Simulation summary

At the r²SCAN+rVV10 with HSE06 band edges level, a Sn vacancy in SnAg2Se3 (space group No. 44) (at the chemical potential limit most favorable to the defect) shows an E_form at the VBM (q = +2) of 2.47 eV, an E_form at the VBM (q = 0) of 1.47 eV, an E_form at the VBM (q = -1) of 2.00 eV and an E_form at the VBM (q = -2) of 2.50 eV. According to r²SCAN, Pd2AuAl2 (space group Cmc21) has a Pd 4d orbital occupancy per atom of 9.4, an occupied Pd 4d band center relative to the Fermi level of -3.55 eV, an Au 5d orbital occupancy per atom of 9.6, an occupied Au 5d band center relative to the Fermi level of -5.60 eV, an Al 3p orbital occupancy per atom of 2.2 and an occupied Al 3p band center relative to the Fermi level of -4.12 eV. At the r²SCAN level, La3Ni7Ge4 (space group C2/m) shows a Bader partial charge averaged over La sites of 1.44 e, a Bader partial charge averaged over Ni sites of -0.38 e and a Bader partial charge averaged over Ge sites of -0.42 e. According to r²SCAN, IrMo2V5 (space group No. 139) has a Bader partial charge averaged over V sites of 0.66 e, a Bader partial charge averaged over Mo sites of -0.59 e and a Bader partial charge averaged over Ir sites of -2.14 e. According to r²SCAN, ordered BaMg0.8Zn0.2 (space group No. 123) (remark: metallic, and in good metals electrons carry most of the heat) has a K/G of 1.47, a speed of sound (longitudinal) of 3.09 km s⁻¹, a transverse sound velocity of 1.85 km s⁻¹, a mean sound velocity vm of 2.05 km s⁻¹, a Debye temperature θD of 178 K and a glass limit of κ_lat of 0.32 W/mK. According to r²SCAN+rVV10, FeOCl-type ZrNI has a mean Bader atomic volume of zirconium of 12.1 Å³, a mean Bader atomic volume of nitrogen of 15.4 Å³ and a mean Bader atomic volume of iodine of 45.2 Å³. At the r²SCAN level, In3TlNa4O8 (space group No. 166) shows a minimum In–O interatomic distance of 2.21 Å, a minimum Tl–O interatomic distance of 2.28 Å and a minimum Na–O interatomic distance of 2.39 Å. At the r²SCAN level, NaLaSn2P4S12 (space group No. 1) shows a modulus of rigidity (G) of 15 GPa and a Young's modulus of elasticity of 37 GPa.